Calculated properties

Task: estimate the r²SCAN result for hexagonal ScInAl (#187).
Answer: Al 3p PDOS per atom integrated over occupied states 2.3 and band center ε_3p − E$_{F}$ of occupied Al states -3.33 eV

Q: What does r²SCAN with HSE06 band edges give for Te vacancy in Cu2ZnSiTe2S2 (C2) (in the growth that favours it most)?
A: The formation energy (charge +2, Fermi level at VBM) is 1.63 eV, the formation energy (charge +1, Fermi level at VBM) is 2.18 eV and the formation energy (charge 0, Fermi level at VBM) is 2.17 eV.